the 2D heterostructure YOBr/GeSe was studied in r2SCAN+rVV10 with HSE06 band edges (remark: this method failed a lab check: barrier for holes), where its valence band offset ΔEv (positive if lower in YOBr) equals 3.08 eV. Within r2SCAN+rVV10 with HSE06 band edges, SnSe2 on ZrNBr (remark: this method failed a lab check: barrier for holes) is found to have a valence band offset ΔEv (positive if lower in SnSe2) of -0.497 eV. MoTe2 on PtS2 was studied in r2SCAN+rVV10 with HSE06 band edges (remark: this method failed a lab check: barrier for holes), where its valence band offset ΔEv (positive if lower in MoTe2) equals -1.66 eV. Within r2SCAN+rVV10 with HSE06 band edges, PtS2 on WSi2N4 (remark: this method failed a lab check: barrier for holes) is found to have a valence band offset ΔEv (positive if lower in PtS2) of 1.20 eV. Within r2SCAN+rVV10 with HSE06 band edges, the 2D heterostructure WTe2/Mo0.75W0.25Te2 (remark: this method failed a lab check: barrier for holes) is found to have a valence band offset ΔEv (positive if lower in WTe2) of -0.255 eV. Within r2SCAN+rVV10 with HSE06 band edges, the 2D heterostructure PtSe2/GaSe (remark: this method failed a lab check: barrier for holes) is found to have a valence band offset ΔEv (positive if lower in PtSe2) of -0.547 eV. the 2D heterostructure Bi2Te3/PtSeS was studied in r2SCAN+rVV10 with HSE06 band edges (remark: this method failed a lab check: barrier for holes), where its valence band offset ΔEv (positive if lower in Bi2Te3) equals -0.926 eV. the 2D heterostructure arsenene/MgAl2Se4 was studied in r2SCAN+rVV10 with HSE06 band edges (remark: this method failed a lab check: barrier for holes), where its valence band offset ΔEv (positive if lower in arsenene) equals 0.319 eV. PtTe2 on PtSe2 was studied in r2SCAN+rVV10 with HSE06 band edges (remark: this method failed a lab check: barrier for holes), where its valence band offset ΔEv (positive if lower in PtTe2) equals -1.122 eV. Within r2SCAN+rVV10 with HSE06 band edges, the 2D heterostructure SbI3/WS2 (remark: this method failed a lab check: barrier for holes) is found to have a valence band offset ΔEv (positive if lower in SbI3) of 0.604 eV.